formula  space group  method  result
USb2  P4/nmm  MACE-MPA-0 (machine-learned potential)  unit cell volume 161.1 Å³; number of formula units Z 2; volume per atom 26.84 Å³
nickel germanide  P213  DFT-r2SCAN  unit cell volume 101.9 Å³; number of atoms in the cell 8
Au2Mo3Ta  Amm2  vdW-DF-cx  unit cell volume 195.7 Å³; number of formula units Z 2; volume per atom 16.31 Å³
HgSn2PbSe4  Cmmm  DFT-r2SCAN  unit cell volume 429.2 Å³; number of formula units Z 2; volume per atom 26.83 Å³
ordered CoGa0.5Al0.5  P4/mmm  DFT-r2SCAN  unit cell volume 46.00 Å³; number of atoms in the cell 4
GdPaO4  I41/amd  DFT-PBE  unit cell volume (Z = 4) 319.7 Å³
tin monosulfide  Pnma  HSE06+D3  unit cell volume (8 atoms) 183.2 Å³
GaAgGeSe4  I-4  GAM  unit cell volume 395.9 Å³; number of formula units Z 2
Sn2Pb2Se2TeS  P4/mmm  DFT-PBEsol  unit cell volume 223.5 Å³; number of formula units Z 1
chalcopyrite CuBS2  -  r2SCAN+rVV10  unit cell volume (16 atoms) 223.0 Å³; volume per atom 13.94 Å³
NpCaF6  P-6m2  r2SCAN+rVV10  unit cell volume (8 atoms) 97.12 Å³
Gd2O6Se  I-42m  DFT-r2SCAN  unit cell volume (Z = 2) 252.2 Å³; volume per atom 14.01 Å³
SnNaP  P63mc  PET-MAD-S 1.6 (machine-learned potential)  unit cell volume (6 atoms) 151.4 Å³
NbW2Mo3  C2/m  MACE-MPA-0 (machine-learned potential)  unit cell volume (12 atoms) 194.5 Å³
pyrite-type nickel disulfide  Pa-3  DFT-r2SCAN  unit cell volume (12 atoms) 184.7 Å³
α-quartz SiO2  P3221  revTPSS  unit cell volume (Z = 3) 118.3 Å³